Computed values

- tetragonal Ir2LaO2P2Y (P4mm): r2SCAN field gradient Vzz (O) -1.50 ×10²¹ V/m², field gradient's asymmetry (O) 0.56, quadrupole coupling size (O) 0.931 MHz, highest NQR line (O) 0.265 MHz
- Ba2AuInO4 (P4/mmm): r2SCAN electron Frohlich coupling 1.96, electron polaron binding 76 meV, electron polaron mass 0.45 m_e, mean longitudinal polar phonon 38 meV
- Ta2Ga2O2BrCl7 (P1): LC-ωPBE theoretical smallest direct gap 7.459 eV
- Ga2ZrBr6 (P21/c): r²SCAN+rVV10 shifted to the HSE06 gap refractive index at long wavelengths 2.26, electronic permittivity 5.11, refractive index at 589 nm 2.44, birefringence at long wavelengths 0.062, birefringence at 589 nm 0.119, Abbe number 7.6